Calculated properties

Bi₂In₄S₉ (P3̄c1), interstitial sulfur (Sᵢ), in the growth that favours it most
functional: r2SCAN with HSE06 band edges
remark: further charges may be stable
energy of defect formation with the Fermi level at the gap centre: 0.96 eV

CuPt2S4 (P2/m), P on S's site, site 4o at 0.28 0.27 0.23, in the growth that favours it most
functional: r2SCAN with HSE06 band edges
energy of defect formation with the Fermi level at the gap centre: 1.31 eV

barium hydride nitride (Ba₂NH) (R3̄m), barium-site sodium (Na_Ba), in the growth that favours it most
functional: r2SCAN with HSE06 band edges
remark: further charges may be stable
energy of defect formation with the Fermi level at the gap centre: 0.81 eV

MgO (Fm-3m), Li on Mg's site, in the growth that favours it most
functional: r2SCAN with HSE06 band edges
remark: further charges may be stable
energy of defect formation with the Fermi level at the gap centre: -0.78 eV

YAgTe₂ (P4̄2₁m), interstitial tellurium (Teᵢ), in the growth that favours it most
functional: r2SCAN+rVV10 with HSE06 band edges
energy of defect formation with the Fermi level at the gap centre: 1.47 eV

Ba₂SrTeO₆ (R3̄), barium-site potassium (K_Ba), in the growth that favours it most
functional: r2SCAN with HSE06 band edges
energy of defect formation with the Fermi level at the gap centre: -0.67 eV

rhombohedral tetraaluminium tricarbide, aluminum-site nickel (Ni_Al), site 6c at 0 0 0.29, in the growth that favours it most
functional: r2SCAN with HSE06 band edges
energy of defect formation with the Fermi level at the gap centre: 3.10 eV

ordered Hg₀.₂₅Cd₀.₇₅Te (I4̄2m), mercury-site lithium (Li_Hg), in the growth that favours it most
functional: r2SCAN+rVV10 with HSE06 band edges
energy of defect formation with the Fermi level at the gap centre: 0.24 eV